DFT results

With DFT-r2SCAN, we obtain for Fe2 Ni3 Zn1 (P4/mmm) a magnetization M of 1.22 Bohr magnetons per atom.
With r2SCAN with HSE06 band edges, we obtain for CaAu5 on diamond(001) (remark: this method failed its lab check) a Φ$_{Bn}$ of 3.99 eV and a Φ$_{Bp}$ of 1.31 eV.
As measured, unstrained GeTe (rhombohedral, R3m) has a highest zone-centre phonon of 140 cm⁻¹ (A1 mode, Raman). With DFT-HSE06, we obtain for rhombohedral GeTe (uniaxial strain ε = +0.5% along [1$\bar{1}$00]) (remark: without LO-TO splitting) an ω$_{max}$(Γ) of 155 cm⁻¹.
Calculations on Ge1 Ni1 Zr1 (Pnma) with HSE06 + spin-orbit coupling yield an intrinsic σ/τ along c at 300 K of 32 ×10¹⁸ per Ω m s, an intrinsic σ/τ along c at 600 K of 31 ×10¹⁸ per Ω m s and an intrinsic σ/τ along c at 900 K of 36 ×10¹⁸ per Ω m s.
Calculations on C3 Cd1 Mg2 N6 (C2/m) with MGGAC yield a harmonic average of the effective mass of holes over crystal directions of 1.076 m₀.
Calculations on Ga2 Mn3 Si1 Tb3 (P$\bar{6}$2m) with DFT-r2SCAN yield an avg. Bader vol. (Tb) of 18.1 Å^3, an avg. Bader vol. (Mn) of 17.4 Å^3, an avg. Bader vol. (Ga) of 25.7 Å^3 and an avg. Bader vol. (Si) of 23.9 Å^3.
With DFT-r2SCAN, we obtain for Ba1 Ge2 Hg1 O6 (P$\bar{3}$1m) a ρ of 6.56 g/cc, a ΔE vs. competing phases of 225 meV per atom and a cohesive energy E$_{c}$ of 4.40 eV atom⁻¹.
With DFT-r2SCAN, we obtain for Cr1 Mo3 W6 (P2$_{1}$/m) a d$_{NN}$(W–Cr) of 2.63 Å, a d$_{NN}$(W–Mo) of 2.68 Å and a distance between nearest tungsten atoms of 2.69 Å.